According to r2SCAN meta-GGA, ordered Ga$_{0.2}$Al$_{0.8}$N [R3m, No. 160] has an E$_{form}$ of -1.41 eV per atom.
According to r²SCAN+U, Na$_{2}$LiCrF$_{6}$ [P2$_{1}$/c, No. 14] has an E$_{form}$ of -3.12 eV per atom.